Simulation summary

DFT (r2SCAN) gives K4AgZn3F12 [Im-3m] a DOS effective mass m_d* of the conduction band of 9.4 m₀, a CB effective density of states at room temperature of 7.2e+20 cm⁻³, an energy separation to the next conduction band of the same spin of 3.82 eV, a hole effective mass of 1.5 m₀, a density of states effective mass of holes of 1.5 m₀ and a valence-band effective DOS at room temperature of 4.4e+19 cm⁻³. DFT (r2SCAN) predicts that a (001) slab of CrB-type HfAl (top layer HfAl, then HfAl) has a mean of the two principal surface stresses (tension positive) of 1.9 N/m. r²SCAN+rVV10 predicts that a Mn-for-Ru substitution (6-fold site) in Sc4Ru7Ge6 [Im-3m] (1 in 14) has a density of states N(E) averaged over approximately E_F ± 0.4 eV of 0.667 states/eV per atom, a spin polarisation near the Fermi level of 3.86 % and a maximum local spin moment of 3.125 μ_B. r²SCAN+U predicts that CaCu3Ga2Sb2O12 [Pn-3] has a valence band edge splitting ΔE_v between spin channels of 0.39 eV and a spin splitting between the conduction band edges of 0.08 eV. DFT (r2SCAN) gives Sr2EuMgSi2O8 [P-1] (remark: the magnetic order is undecided) a net spin moment of 0.50 μ_B/atom. DFT-PBEsol predicts that HfFe5 [F-43m] (+1.2% uniaxial strain along [110]) has a density of states N(E) averaged over approximately E_F ± 0.2 eV of 0.854 states/eV per atom, a spin polarisation near the Fermi level of -21.56 %, a maximum local spin moment of 2.832 μ_B, an E_strain of 1.254 meV/atom and a uniaxial stress σ (positive in tension) of 2.749 GPa. DFT-PBEsol gives Nb2In [I4/mmm] a c13 of 100.9 GPa, a c33 of 191.0 GPa, a c44 of 85.01 GPa, a polycrystalline Poisson's ratio ν (Hill average) of 0.299, a polycrystalline longitudinal sound velocity of 5.147 km s⁻¹ and an aggregate shear-wave velocity V_S of 2.756 km s⁻¹. r²SCAN + SOC gives AcScO3 [Imma] a valence-band spin-orbit splitting Δ_SO of 0.16 eV, a spin-orbit-induced spin splitting in the valence band of 0.00 meV, a k-linear spin-splitting coefficient of the valence band of 0.00 eV Å, a CB spin splitting of 0.00 meV and a spin-splitting strength α in the conduction band of 0.00 eV Å. r²SCAN with HSE06 band edges predicts that a H interstitial in Na2PdO2 [Immm] has a FWHM at room temperature of the luminescence from hole capture by a centre of charge 0 of 0.56 eV. DFT (r2SCAN) predicts that Sc4NiPt2 [R-3m] has a ρ of 7.87 g/cc, a decomposition energy ΔE_d (compound minus competing phases) of 9 meV/atom, an E_coh per atom of 5.53 eV per atom and a total density of states (TDOS) at E_F of 0.55 per eV per atom. r²SCAN + SOC predicts that electrons in Bi3InSe6 [R3m] (remark: The undoped crystal's own electrons and holes change the coefficient by 10 μV/K or more up to 10¹⁹ per cm³ at 600 K and up to 10¹⁹ at 900 K, and the second set's often at heavier doping and lower temperature too. Those values hang on the gap, and on giving electrons and holes the same relaxation time. r2SCAN usually makes a gap too narrow. HSE06 gives these bands a gap of 0.29 eV) has a S (900 K, doping 1e+18 cm⁻³) of -117 uV/K, a S (900 K, doping 1e+19 cm⁻³) of -163 uV/K and a S (900 K, doping 1e+20 cm⁻³) of -106 uV/K. DFT (r2SCAN) predicts that LiCeCu2P2 [P-3m1] has a Ce magnetic moment of 0.94 μ_B. r²SCAN+rVV10 gives CuRuBr6 [C2/m] an electron band mass of 1.80 m₀. HSE06 + SOC gives Nb5Ga13 [Cmmm] a relaxation-time-normalized electrical conductivity of the undoped crystal at room temperature of 180 ×10¹⁸ per Ω m s, a relaxation-time-normalized electrical conductivity of the undoped crystal at 600 K of 180 ×10¹⁸ per Ω m s and a relaxation-time-normalized electrical conductivity of the undoped crystal at 900 K of 180 ×10¹⁸ per Ω m s. r²SCAN+rVV10 gives Bi4Te3S3 [R3m] (at 300 K) a lattice thermal conductivity of 1.6 W m⁻¹ K⁻¹, a phonon thermal conductivity of the isotopically pure crystal of 1.6 W m⁻¹ K⁻¹, a κ_ph with boundary scattering for 100 nm grains of 1.2 W m⁻¹ K⁻¹, a lattice heat diffusivity of 1.2 mm²/s, a constant-volume heat capacity of 1.33 MJ/(m³ K) and a heat-capacity-weighted mean anharmonic linewidth relative to frequency (%) of 4.3. r²SCAN+rVV10 gives Ba6Bi4O [P4/mnc] a per-atom electron population of the occupied Ba(5p) states of 5.9, an occupied Ba 5p band centre relative to the VBM of -13.86 eV, a per-atom electron population of the occupied Bi(6s) states of 1.8, an occupied Bi 6s band centre relative to the VBM of -10.00 eV, a per-atom electron population of the occupied Bi(6p) states of 4.5 and an occupied Bi 6p band centre relative to the VBM of -1.47 eV. r²SCAN with HSE06 band edges gives F on S's site in K2Ag4S3 [C2/m] (site 4i at 0.35 0 0.46, in the growth that favours it most) (remark: further charges may be stable) a defect formation energy at mid-gap of 1.20 eV. DFT-PBEsol gives wurtzite-derived Zn3MoN4 (-1% biaxial strain in the (001) plane) a static dielectric constant κ of 14.4. r²SCAN+rVV10 gives Sr2Sb2O2Te3 [C2/m] (remark: without LO-TO splitting) a maximum zone-center phonon frequency (no LO-TO splitting) of 581 cm-1. r²SCAN+U predicts that Rb3WCl2F6 [P-3m1] has a per-atom electron population of the occupied Rb(4p) states of 6.0, an occupied Rb 4p band centre relative to the VBM of -9.50 eV, a per-atom electron population of the occupied W(5d) states of 2.9, an occupied W 5d band centre relative to the VBM of -5.78 eV, a per-atom electron population of the occupied Cl(3p) states of 5.8 and an occupied Cl 3p band centre relative to the VBM of -1.28 eV. r²SCAN+rVV10 with HSE06 band edges predicts that I4/mcm Ta2B(101) on R-3m Bi2Se3(0001) (remark: this method failed a lab check: a barrier's change between two metals on one substrate) has a Schottky barrier to the valence band of 0.636 eV. DFT (r2SCAN) gives Y2RuGa [P4/mmm] a Ga quadrupolar asymmetry parameter η_Q of 0.00, a Ga quadrupolar coupling magnitude of 2.61 MHz and a highest Ga NQR frequency of 1.30 MHz. DD-RSH-CAM predicts that the F vacancy in SrSb2F12 [P-1] (site 2i at 0.44 0.79 0.09) (remark: further charges may be stable) has a charge-state transition level (+/−) referenced to the VBM of 8.42 eV and a charge-state transition level (+/−) under the CBM of 3.13 eV. HSE12+SOC predicts that NbW3Al4 [Pm] has a calculated bandgap energy of 0.00 eV. DFT (r2SCAN) predicts that LaNi3Sn2 [P-62m] has a R(450 nm) of 43 %, a R(550 nm) of 48 %, a R(633 nm) of 52 % and a R(650 nm) of 53 %. r²SCAN+rVV10 predicts that CsScSnI6 [P312] has a per-atom electron population of the occupied Cs(5p) states of 6.0, an occupied Cs 5p band centre relative to the VBM of -7.91 eV, a per-atom electron population of the occupied Sc(3d) states of 1.6, a per-atom electron population of the occupied Sn(5s) states of 2.0, an occupied Sn 5s band centre relative to the VBM of -5.08 eV and a per-atom electron population of the occupied Sn(5p) states of 1.7. HSE06 + SOC gives electrons in Zn2MoO4(SeO3) [P21] a S (900 K, doping 1e+18 cm⁻³) of -803 uV/K, a S (900 K, doping 1e+19 cm⁻³) of -605 uV/K, a S (900 K, doping 1e+20 cm⁻³) of -406 uV/K and a S (900 K, doping 1e+21 cm⁻³) of -208 uV/K. DFT (r2SCAN) predicts that MnRh2Te2Se2 [C2/m] has a Te-site V_zz of -8.48 ×10²¹ V/m², a Te quadrupolar asymmetry parameter η_Q of 0.47, a Se-site V_zz of -5.09 ×10²¹ V/m² and a Se quadrupolar asymmetry parameter η_Q of 0.15. r²SCAN+U predicts that a (110) slab of columbite-type NiV2O6 (top layer VO, then O) has a position of filled surface states above the valence band edge of 0.40 eV and a mean of the two principal surface stresses (tension positive) of -1.7 N/m. hybrid DFT (HSE06) predicts that Na3MnCr2O6 [C2/m] has a magnitude of the largest Mn magnetic moment within atomic spheres of 3.38 μ_B and a magnitude of the largest Cr magnetic moment within atomic spheres of 2.45 μ_B. r²SCAN+U predicts that In3WO7 [P1] (remark: has imaginary modes; without LO-TO splitting) has a maximum zone-center phonon frequency (no LO-TO splitting) of 906 cm-1. DFT (r2SCAN) gives Sc2TiNi4Ge4 [Immm] a per-atom electron population of the occupied Ge(4s) states of 1.4, a centre of gravity of the occupied Ge 4s states with respect to the Fermi energy of -9.29 eV, a per-atom electron population of the occupied Ge(4p) states of 3.3 and a centre of gravity of the occupied Ge 4p states with respect to the Fermi energy of -3.42 eV.